Simulation summary

Ti2SiGeO8 in I-4m2
functional: HSE
density: 4.492 g/cm³
mean distance to the nearest neighbour: 1.722 Å
lattice constant a: 6.290 Å
lattice constant c: 6.062 Å
mean distance from the Ti site to its 8 nearest neighbours: 2.103 Å

MgPt2Ge in Pnma
functional: r²SCAN+rVV10
density: 12.37 g/cm³
cohesive energy: 5.11 eV/atom
states at Fermi level: 0.323 per eV per atom